| formula | symmetry | case | method | result |
|---|---|---|---|---|
| NaLaMgTeO6 | Pc | O monovacancy (V_O) | the study of a defect in HSE06 (with r2SCAN's lattice and size correction) | donor level below the CBM (HSE06) 2.67 eV; HSE06 energy separation between the deepest anion vacancy level and the nearer band edge 2.30 eV |
| MgAl4GeN6 | P21 | N monovacancy (V_N) | the study of a defect in HSE06 (with r2SCAN's lattice and size correction) | donor level below the CBM (HSE06) 2.45 eV; HSE06 acceptor ionisation energy of the defect, measured from the top of the valence band 2.99 eV; HSE06 energy separation between the deepest anion vacancy level and the nearer band edge 2.36 eV |
| LiAg3Ge2O6 | P63/mcm | O monovacancy (V_O) | the study of a defect in HSE06 (with r2SCAN's lattice and size correction) | donor level below the CBM (HSE06) 0.66 eV; HSE06 energy separation between the deepest anion vacancy level and the nearer band edge 1.02 eV |